crystal & space group & case & measured & method & remark & result \\
\hline
Y2P4O13 & C2221 & - & - & DFT (r2SCAN) & without LO-TO splitting & highest phonon wavenumber at q = 0 (without LO–TO splitting) 1310 cm⁻¹ \\
TiMoCo$_2$Ge$_2$ (110) surface & P-42c & non-spin-polarized & - & r2SCAN+rVV10 & may be polar & surface energy per unit area 2.85 J m⁻² \\
NaTl$_2$InBr$_4$ & P2/m & - & - & DFT (r2SCAN) & doubtful & directional harmonic mean hole mass ⟨1/m$_h$*⟩⁻¹ 0.339 m_0 \\
ordered Mg$_{0.2}$Zn$_{0.8}$Se & I-4m2 & (001) plane strained biaxially by -1.5% & - & vdW-DF2 & - & cell volume per atom 25.7 Å³/atom \\
FeReF$_6$ & C2/m & - & - & r2SCAN+U & - & m$_e$* along b 7.2 m_0; electron effective mass m$_e$* at 2° from a 9.0 m_0; electron m* at 2° relative to the a–b plane normal 19 m_0 \\
B2 NiAl & - & at 600 kelvin & - & DFT (r2SCAN) & - & phonon frequency below which 50% of the heat is carried 105 cm⁻¹; phonon frequency below which 90% of the heat is carried 174 cm⁻¹ \\
monoclinic double perovskite Sr$_2$CaMoO$_6$ & - & H at an interstitial site, growth conditions giving the lowest defect formation energy & - & r2SCAN with HSE06 band edges & further charges may be stable & formation energy with the Fermi level at midgap -0.25 eV \\
Ca2Mg2Al15 & R-3m & - & - & DFT (r2SCAN) & - & σ$_{abs}$/V for a small spherical nanoparticle in water at λ = 400–700 nm 6.2 μm²/μm³; σ$_{abs}$/V for a small spherical nanoparticle in water at λ = 700–1350 nm 2.0 μm²/μm³ \\
MnAg$_5$Au$_6$ & Immm & - & - & DFT (r2SCAN) & - & Mn-site μ$_{spin}$ magnitude (incl. SOC) 4.33 μB \\
FeCoB$_2$ & Pmc2$_1$ & - & - & DFT (r2SCAN) & - & cell volume per atom 7.8 Å³/atom \\
SrAl$_4$O$_7$ & Pmn2$_1$ & - & SrAl4O7 (β, orthorhombic, Cmme): density = 4.84 g/cm³ (single crystal, X-ray density, phase prepared at high pressure) & DFT (r2SCAN) & - & E$_{hull}$ 81 meV/atom; cohesive energy of the solid 6.25 eV/atom; density ρ 3.20 g/cc \\
YSc$_4$Si$_4$ & P2$_1$2$_1$2$_1$ & - & - & DFT (r2SCAN) & - & Y 4d partial density of states at the Fermi level per eV per Y atom 0.93; Sc 3d partial density of states at the Fermi level per eV per Sc atom 1.11; Si 3p partial density of states at the Fermi level per eV per Si atom 0.18 \\
CuMg14AlO16 & P4/mmm & at 600 K & - & DFT (r2SCAN) & - & lattice thermal conductivity 6.0 W/(m·K); phonon thermal conductivity of the isotopically pure crystal 6.1 W/(m·K); polycrystalline lattice thermal conductivity (100 nm grain size) 4.6 W/(m·K); lattice contribution to the thermal diffusivity 1.5 mm²/s; volumetric specific heat at constant volume 4.11 MJ/(m³ K); heat-capacity-weighted anharmonic phonon linewidth as a percentage of frequency 4.8 \\
Ti2PtZn2 & I4/mmm & - & - & DFT (r2SCAN) & - & bulk modulus 138 GPa \\
NiZn2 & P4/mmm & - & - & DFT (r2SCAN) & - & real part of the relative permittivity at 633 nm -2.8; ε$_2$ at 633 nm 10 \\
Li$_4$Co$_3$Fe$_3$Sb$_2$O$_{16}$ & P1 & - & - & r2SCAN+rVV10 & - & quadrupolar coupling at the ¹²¹Sb nucleus 2.14 mm/s \\